When RbTlH2S2 (I4/m) is calculated with a calculation of effective masses (r²SCAN on HSE06's structure, without spin-orbit coupling), the averaged hole mass from the r2SCAN meta-GGA is 1.37 mₑ, the electron effective mass for density of states calculations is 0.38 mₑ, the m*e along the lightest axis is 0.33 mₑ, the electron effective mass in the heaviest direction is 0.42 mₑ, the interband spacing to the next-higher band at the electron band edge is 0.90 eV and the hole DOS mass is 1.72 mₑ. We ran revPBE on rhombohedral LaFeO3 (R-3c) and found that its largest on-site spin moment is 3.560 μB. Measurements on LaFeO3 (Pnma) find an ordered moment of 4.6 μB (for Fe). When CoAl3 (P4/mmm) is calculated with EAM (force field), the arithmetic mean of the Voigt and Reuss shear moduli is 37.82 GPa, the VRH-averaged elastic modulus E is 99.10 GPa, the C11 is 152.0 GPa, the C12 is 53.95 GPa, the C13 is 69.57 GPa and the C33 is 101.9 GPa. When Ti3Mo3Al2 (R32) is calculated with PBEsol, the lowest Γ-point phonon frequency excluding acoustic modes (imaginary reported as negative) is 97.78 cm-1. When a sheet of WS2 (two layers, turned 180°, S over W) is calculated with rev-vdW-DF2, the conduction band minimum below the vacuum level is 4.1 eV. We ran r²SCAN, of the electrons alone, at long wavelengths on IO2F (Cc) and found that its RI is 1.821 and its refractive index anisotropy (Δn) is 0.237. We ran PET-MAD-S 1.6 (machine-learned potential) on Nb2CN (R-3m) (remark: without LO-TO splitting) and found that its highest optical phonon frequency at Γ is 614 cm-1. We ran PET-MAD-S 1.6+D3(BJ) (machine-learned potential) on ScInGaN3 (P3m1) (remark: without LO-TO splitting) and found that its highest optical phonon frequency at Γ is 660 cm-1.